DFT results

According to Boltzmann equation in PET-MAD, on a structure that the potential relaxed and DFT didn't, Cd1 Na2 Sb2 Sr1 [Pmc2$_1$] (temperature: 300) has a share of the lattice thermal conductivity that is tunnelling between modes at 300 K by the Boltzmann equation in a learned potential of 19 %, a share of the heat-carrying phonons' scattering that is by four-phonon collisions at 300 K by the Boltzmann equation in a learned potential of 11 % and a free path beyond which half of the heat is carried at 300 K by the Boltzmann equation in a learned potential of 8.5 nm.